Simulation summary

We ran r2SCAN on LiVF3 (R32) and found that its unit cell volume (hexagonal axes, 30 atoms) is 318.3 Å³ and its volume per atom is 10.61 Å³. When Nb4N5 (I4/m) is calculated with PBEsol, the unit cell volume is 198.3 Å³ and the number of atoms in the cell is 18. We ran MACE-MPA-0 (machine-learned potential) on ScTiPtGa (P4mm) and found that its unit cell volume (4 atoms) is 68.22 Å³. We ran r2SCAN+D3(BJ)-ATM on Y4La (I4/m) and found that its unit cell volume (Z = 2) is 335.3 Å³. We ran r2SCAN on NiMnGe (P-62m) and found that its unit cell volume (Z = 3) is 119.2 Å³. We ran rev-vdW-DF2 on CdPb4S3Se2 (I4mm) and found that its unit cell volume (Z = 2) is 529.5 Å³. When GaScO3 (R-3) is calculated with MACE-MPA-0 (machine-learned potential), the unit cell volume (hexagonal axes, Z = 6) is 333.0 Å³. When GaSr (C2/m) is calculated with SOGGA11, the unit cell volume (Z = 4) is 309.2 Å³ and the volume per atom is 38.65 Å³. We ran PBEsol on GaNiPd6 (P4/mmm) and found that its unit cell volume (Z = 1) is 111.6 Å³. When AuNiMn6Ta4 (P-3m1) is calculated with HSE06, the unit cell volume (12 atoms) is 160.5 Å³ and the volume per atom is 13.38 Å³. We ran WC on RuB4 (ruthenium tetraboride) (Pnnm) and found that its unit cell volume (10 atoms) is 81.97 Å³ and its volume per atom is 8.197 Å³. When Sn2GeTe2Se (P3m1) is calculated with r2SCAN+rVV10, the unit cell volume (6 atoms) is 172.9 Å³.